Calculated properties

At the HSE06 level, EuMgNi₂Ge₂ [P3̄m1, no. 164] shows a calculated band-gap energy of 0.00 eV.
According to HSE06 + spin-orbit coupling, MgSnAsP [I2₁2₁2₁, no. 24] has an a-axis electrical conductivity per relaxation time σ/τ of the undoped material at 900 K of 0.00011 ×10¹⁸ per Ω m s, an undoped conductivity σ along lattice vector b divided by scattering time τ at 900 K of 0.00011 ×10¹⁸ per Ω m s and an intrinsic c-axis conductivity per unit relaxation time (σ_c/τ) at T = 900 K of 0.00011 ×10¹⁸ per Ω m s.
According to r2SCAN, Bi4Cu3V2O14 [P-1] has a K_0 of 60 GPa.
In the lab, CoSb3 (Im-3) shows a density of 7.63 g/cm³ (skutterudite, single crystal, X-ray density from cell constant, single-crystal X-ray diffraction) and a formation enthalpy of -15 kcal/mol (298 K). According to r2SCAN, CoSb₃ skutterudite has an E_hull of 0.0 meV/atom, a cohesive energy E_c of 3.23 eV per atom, a density ρ of 7.59 g/cm3 and a formation energy with SOC of -0.138 eV per atom.
According to LDA, BeHg₃S₄ [P4̄3m, no. 215] has a calculated band-gap energy of 0.41 eV.
At the r2SCAN level, BaScGe [P4/nmm, no. 129] shows a CIELAB lightness of 72, an a* value of -1, a colour coordinate b* of 0.00 and a CIELAB chroma C* of 1.
According to r2SCAN+U+rVV10, Rb3Hg2MnCl9 [P-3m1] has a Weiss temperature θ_W of -74 K.
According to r2SCAN+SOC, Sr₄NiPtCu₂P₄ [Imm2, no. 44] (remark: doubtful) has an electronic density of states near the Fermi level (within about 0.4 eV) of 0.308 states/eV per atom.
According to r2SCAN with HSE06 band edges, the S_O defect in rutile HfO₂ (at the chemical potential limit most favorable to the defect) (remark: further charges may be stable) has an E_form at the VBM (q = +4) of -3.60 eV, an E_form at the VBM (q = +3) of -1.69 eV, an E_form at the VBM (q = +2) of -0.81 eV, an E_form at the VBM (q = +1) of 0.63 eV and an E_form at the VBM (q = 0) of 2.00 eV.
At the PBEsol level, the (110) surface of SrCaSn [F4̄3m, no. 216] (t_film = 16.3 Å) shows an E_vac − E_CBM of 2.88 eV.
According to r2SCAN, L10 CoPd has a volume-specific absorption cross-section σ_abs/V of a small sphere in H₂O (400–700 nm) of 15 μm²/μm³ and a volume-specific absorption cross-section σ_abs/V of a small sphere in H₂O (700–1350 nm) of 3.6 μm²/μm³.
According to WC, Co2Pt [Cmcm] (spins up-down-up-down) has a magnetization M of 0.00 μB per atom.
According to r2SCAN+rVV10, Pd₅Te₄ [C2/m, no. 12] has a magnetization M of 0.00 μB per atom.
According to r2SCAN, alpha-Zr₅Si₄ has an average volume per atom of 18.5 Å³ per atom.
According to r2SCAN, CrB-type ThRh has a Fermi-level density of states g(E_F) in the presence of SOC of 0.59 per eV per atom.
According to r2SCAN, BaNi₂Ir [R3̄m, no. 166] has a volume-specific absorption cross-section σ_abs/V of a small sphere in H₂O (400–700 nm) of 13 μm²/μm³ and a volume-specific absorption cross-section σ_abs/V of a small sphere in H₂O (700–1350 nm) of 2.9 μm²/μm³.